Calculated properties

AlIn₂PSb₂ [I-4m2, tetragonal] was studied in DFT-PBEsol, where its cell volume equals 355.0 Å³ and its number of atoms in the cell equals 12.
Within DFT-r2SCAN, NaPbO₄B [Pnma, orthorhombic] is found to have a cell volume of 362.9 Å³, a number of formula units Z of 4 and a volume per atom of 12.96 Å³.
Ti2AlCu [P4mm] was studied in PET-OMat-S (machine-learned potential), where its cell volume (4 atoms) equals 61.37 Å³.
Within optB88-vdW, W₃Si₅Ge [C2, monoclinic] is found to have a cell volume of 253.6 Å³ and a number of atoms in the cell of 18.
Within DFT-PBE, tungsten ruthenium nitride (WRuN₂) [P6₃/mmc, hexagonal] is found to have a cell volume of 81.42 Å³, a number of formula units Z of 2 and a volume per atom of 10.18 Å³.
lithium silver gallium sulfide (LiAgGa₂S₄) [I-42m, tetragonal] was studied in DFT (LDA), where its cell volume equals 315.5 Å³ and its number of atoms in the cell equals 16.
Ba₂Sr intermetallic [I4/mmm, tetragonal] was studied in DFT-r2SCAN, where its cell volume equals 384.1 Å³, its number of atoms in the cell equals 6 and its volume per atom equals 64.01 Å³.
Within SevenNet-0 (machine-learned potential), RhLi₂O₂F [P-3m1, trigonal] is found to have a cell volume of 58.07 Å³ and a number of atoms in the cell of 6.
Tl5YS4 [R3m] was studied in r²SCAN+rVV10, where its cell volume (hexagonal axes, 30 atoms) equals 847.8 Å³ and its volume per atom equals 28.26 Å³.
Within DFT-PBEsol, RuCu intermetallic [Pm-3m, cubic] is found to have a cell volume of 24.78 Å³, a number of formula units Z of 1 and a volume per atom of 12.39 Å³.
Within DFT-r2SCAN, MoRu [Pm-3m] (remark: doubtful) is found to have a cell volume (Z = 1) of 29.87 Å³.
Within DFT-HSE06, Li₆TeS₂ [Immm, orthorhombic] is found to have a cell volume of 315.9 Å³ and a number of formula units Z of 2.
Within DFT-r2SCAN, Na₂Sb₂SeS₃ [Pm, monoclinic] is found to have a cell volume (8 atoms) of 190.2 Å³.
Within DFT-HSE06, Sr2HfPbO6 [P21/c] is found to have a cell volume of 280.8 Å³ and a number of formula units Z of 2.
strontium gallium aluminum sulfide (SrGaAlS₄) [P4/nbm, tetragonal] was studied in CAM-B3LYP, where its cell volume (14 atoms) equals 341.7 Å³.
Ba₂ZnMg intermetallic [Imm2, orthorhombic] was studied in DFT-PBEsol, where its cell volume equals 272.7 Å³, its number of formula units Z equals 2 and its volume per atom equals 34.08 Å³.
Within BEEF-vdW, cesium zinc arsenide (CsZnAs) [P4/nmm, tetragonal] is found to have a cell volume (Z = 2) of 185.7 Å³.
Nb6Fe8Ni8Si7 [Fm-3m] was studied in DFT-PBE, where its cell volume equals 1426 Å³, its number of formula units Z equals 4 and its volume per atom equals 12.29 Å³.
Within DFT-r2SCAN, Ba₂MgAg intermetallic [Cmcm, orthorhombic] is found to have a cell volume of 588.3 Å³, a number of atoms in the cell of 16 and a volume per atom of 36.77 Å³.
Within DFT-r2SCAN, Ba2AlTaO6 [P4/mmm] is found to have a cell volume of 128.7 Å³ and a number of formula units Z of 1.
scandium indium nitride (ScIn₂N₃) [Cmc2₁, orthorhombic] was studied in PET-OMat-S+D3(BJ) (machine-learned potential), where its cell volume equals 365.9 Å³ and its number of atoms in the cell equals 24.
Au₂SrBaSi₄P₆ [Pm, monoclinic] was studied in MS0, where its cell volume equals 323.1 Å³ and its number of atoms in the cell equals 14.
Within r²SCAN+D4, Hf₂AsTe₂ [R-3m, rhombohedral] is found to have a cell volume (hexagonal axes, 15 atoms) of 392.1 Å³.
Within DFT-r2SCAN, TiW intermetallic [Cmmm, orthorhombic] is found to have a cell volume (20 atoms) of 323.2 Å³.